PBEsol gives A15 V3Ga in Pm-3n a magnetic moment of 0.30 μB per formula unit.
PBEsol predicts that HgIn2GeP4 in P-42m has a magnetic moment of 0.00 μB per formula unit.
r2SCAN+rVV10 gives K3Sb2 in C2/m a magnetic moment of 0.00 μB per formula unit.
PBEsol gives La2NiIrB2 in P2_1 a magnetic moment of 0.00 μB per formula unit.
r²SCAN predicts that CaVS3 in Pnma (remark: another spin order may be lower) has a magnetic moment of 1.0 μB per formula unit.
r2SCAN+rVV10 gives LiMn2ZrSe6 in P-3m1 a magnetic moment of 7.0 μB per formula unit.
RPBE predicts that HfRh3 in Pm-3m has a magnetic moment of 0.00 μB per formula unit.
r²SCAN gives KBiTe2 in C2/c a magnetic moment of 0.00 μB per formula unit.
PBE+U gives Ba3CoRuO6 in C2/c (remark: another spin order may be lower) a magnetic moment of 5.00 μB per formula unit.
r²SCAN predicts that Ca2IrO5 in Pnma has a magnetic moment of 0.00 μB per formula unit.
r²SCAN predicts that BaRu2Ga5 in C2/m has a magnetic moment of 0.00 μB per formula unit.
r²SCAN gives LiBa2CuAs2 in Pmma a magnetic moment of 0.00 μB per formula unit.